formula; symmetry; method; phonon entropy Sph(50 K) [J/(mol K)]; phonon entropy Sph(100 K) [J/(mol K)]; phonon entropy Sph(200 K) [J/(mol K)]; phonon entropy Sph(298 K) [J/(mol K)]; phonon entropy Sph(600 K) [J/(mol K)]; phonon entropy Sph(1000 K) [J/(mol K)]
samarium oxybromide (SmOBr); #129; r2SCAN+rVV10; 11.4; 33.9; 68.4; 93.3; 141.6; 179.1
TaIr3Ba4O12; #166; DFT-r2SCAN; 46; 146; 332; 478; 786; 1030